Simulation summary

With r2SCAN + SOC, we obtain for cesium iron selenide (Cs2FeSe2) in Ibam an anisotropy constant K of 0.14 MJ/m³, an anisotropy energy E_ani of 0.15 meV per magnetic atom, a μ₀H_a of 1.3 T, a magnetic hardness parameter √(K/(μ₀M_s²)) of 1.56, a theoretical maximum energy product of 15 kJ/m³ and a spin magnetization μ₀M of 0.27 T.